Computed values

ScRhGa$_5$ [No. 123] was studied in DFT-r2SCAN, where its r.m.s. band velocity at the Fermi level equals 0.82 ×10⁶ m/s, its ħω_ln equals 15 meV, its root-mean-square phonon energy ħω_2 weighted by electron–phonon coupling equals 18 meV, its λ⟨ω²⟩ equals 120 meV², its phonon energy ħω where cumulative λ(ω) reaches λ/2 equals 16 meV and its maximum phonon energy equals 36 meV.